Calculated properties

SCAN+rVV10 predicts that TiCu5 (F-43m) has a volume of the conventional unit cell of 293.1 Å³ and a number of formula units Z of 4.
MACE-MPA-0 (machine-learned potential) gives RbYCdN2 (P222) a unit cell volume (Z = 2) of 251.0 Å³.
HSE06+D3 gives ScSeBr (P2_1/m) a unit cell volume of 152.0 Å³ and a number of atoms in the cell of 6.
DFT (r2SCAN) predicts that CaPd3Ge2 (Imma) has a unit-cell volume (24 atoms) of 429.4 Å³.
BEEF-vdW predicts that Ag3HfRh8 (P3m1) has a conventional cell volume (12 atoms) of 195.9 Å³.
DFT (r2SCAN) predicts that simple cubic germanium has a unit cell volume (1 atom) of 19.24 Å³ and a volume per atom of 19.24 Å³.
DFT (r2SCAN) gives CaPbTi2O6 (R3) a unit cell volume (hexagonal axes, Z = 3) of 358.2 Å³.
DFT (PBEsol) predicts that YScSi2O7 (C2) has a cell volume V of 267.3 Å³ and a number of formula units Z of 2.
DFT (r2SCAN) predicts that Mg5Hf3 (P4/mmm) has a unit cell volume of 177.0 Å³ and a number of atoms in the cell of 8.
PET-OMAD-S (machine-learned potential) predicts that YCu4 (I4/mmm) has a cell volume V of 149.1 Å³ and a number of formula units Z of 2.
DFT (PBEsol) predicts that InGa6Sb7 (R3) has a unit cell volume (hexagonal axes) of 1233 Å³, a number of atoms in the cell of 42 and a volume per atom of 29.35 Å³.
r2SCAN+U+rVV10 predicts that 2H-barium nickelate (P6_3/mmc) has a cell volume V (Z = 2) of 130.0 Å³ and a volume per atom of 13.00 Å³.
rev-vdW-DF2 gives α-titanium trichloride a unit-cell volume (hexagonal axes, 24 atoms) of 534.9 Å³ and a volume per atom of 22.29 Å³.
SevenNet-0 (machine-learned potential) gives KIO3 (Pmn21) a unit cell volume of 187.0 Å³ and a number of formula units Z of 2.
PBEsol+U predicts that MgCdZn5O7 (R3m) has a cell volume (hexagonal axes) of 483.7 Å³ and a number of atoms in the cell of 42.
vdW-DF3-opt2 predicts that OsOBr2 (Immm) has a unit cell volume (Z = 2) of 165.9 Å³ and a volume per atom of 20.74 Å³.
DFT (r2SCAN) gives Sr2CuO2Cl (R-3m) a volume of the unit cell (hexagonal axes, Z = 3) of 382.7 Å³.
PET-MAD-S 1.6 (machine-learned potential) gives zinc-blende CdTe (F-43m) a cell volume (Z = 4) of 281.6 Å³.
EAM (force field) gives Co2Pd7 (P-31m) a cell volume of 126.5 Å³, a number of formula units Z of 1 and a volume per atom of 14.06 Å³.
rSCAN predicts that fluorite-type PtSn2 (Fm-3m) has a unit cell volume (12 atoms) of 272.9 Å³.
DFT (r2SCAN) gives RbCuZrSe2S (Cmcm) a cell volume of 583.0 Å³ and a number of formula units Z of 4.
r2SCAN+rVV10 gives K3SmTb2S6 (C2/m) a cell volume V of 623.5 Å³ and a number of formula units Z of 2.
r2SCAN-L gives tetragonal CsAuBr3 perovskite (I4/mmm) a volume of the unit cell of 699.6 Å³, a number of atoms in the cell of 20 and a volume per atom of 34.98 Å³.
DFT (PBEsol) gives HZO (Cmmm) a cell volume V of 150.4 Å³ and a number of atoms in the cell of 12.
r2SCAN+D3(BJ) predicts that BaSrMgH6 (P3m1) has a volume of the conventional unit cell of 115.7 Å³ and a number of atoms in the cell of 9.
DFT (PBEsol) predicts that neptunium antimonide (P4/mmm) has a cell volume (2 atoms) of 48.29 Å³.
rVV10 gives ZnSO4·7H2O (P2_12_12_1) a unit cell volume (108 atoms) of 956.9 Å³ and a volume per atom of 8.860 Å³.
DFT (r2SCAN) predicts that TaHfMoP3 (R3) has a volume of the conventional unit cell (hexagonal axes) of 287.9 Å³ and a number of atoms in the cell of 18.
DFT (PBEsol) predicts that NaZnPO4 (P21/c) has a unit cell volume (Z = 4) of 385.8 Å³.
PBE+D3(BJ) predicts that ReSSe (R3m) has a volume of the conventional unit cell (hexagonal axes, Z = 3) of 160.9 Å³.
mBEEF gives Ba10CaLa (I4/mmm) a unit-cell volume of 1478 Å³, a number of formula units Z of 2 and a volume per atom of 61.59 Å³.
DFT (PBEsol) gives TaCo3Ga2 (P-3m1) a conventional cell volume of 73.98 Å³ and a number of atoms in the cell of 6.